Computed values

r2SCAN+rVV10 run on trigonal Te(101̄0) with a tetragonal FeF₂(101) overlayer finished: work of separation = 0.466 J m⁻², minimum atom–atom distance between film and substrate = 2.87 Å, interface dipole = 0.231 eV
HSE06+SOC run on GaP/InₓGa₁₋ₓP (x = 0.3125) heterostructure on a (001) Al₀.₆₂₅Ga₀.₃₇₅P substrate finished: conduction-band edge of In₀.₃₁₂₅Ga₀.₆₈₇₅P above that of GaP = -0.0324 eV, valence-band edge of GaP above that of In₀.₃₁₂₅Ga₀.₆₈₇₅P = -0.126 eV, computed band gap Eg of GaP = 2.17 eV, computed band gap Eg of In₀.₃₁₂₅Ga₀.₆₈₇₅P = 2.01 eV
r2SCAN and r2SCAN+rVV10 run on Al2Se2S (space group Imm2) finished: static εr = 7.8
r²SCAN run on Ba2Zn2GeSi (space group P4mm) finished: average atomic basin volume of barium from Bader analysis = 30.1 Å^3, average atomic basin volume of zinc from Bader analysis = 16.7 Å^3, average atomic basin volume of germanium from Bader analysis = 31.7 Å^3, average atomic basin volume of silicon from Bader analysis = 31.2 Å^3
r²SCAN run on V₂Te₂O₉ (space group Fdd2) (remark: without LO-TO splitting) finished: ω_max(Γ) = 1002 cm^-1
r²SCAN run on Ti₂Ag (space group I4/mmm), uniaxial strain ∥ [001]: -2.25% finished: V/N = 17.0 Å3/atom
r²SCAN run on Mn₃Ga (space group I4/mmm) finished: volume magnetization μ0M = 0.69 T, Fermi-level spin polarization magnitude = 2 % [measured: saturation magnetisation 0.23 T (D0_22, 298 K)]
r2SCAN+D3(BJ)-ATM run on Ca₃GeO (space group Imma), uniaxial strain ∥ [100]: -1% finished: strain energy per atom = 0.854 meV per atom, uniaxial stress σ (positive in tension) = -1.338 GPa